First-principles data

Sc₂TiNbGe₂ in P4̄m2
functional: DFT (r2SCAN)
volume of the unit cell (6 atoms): 112.6 Å³

PdNi₃B₂ in Fmm2
functional: PET-OMat-S (machine-learned potential)
volume of the unit cell: 230.2 Å³
number of formula units Z: 4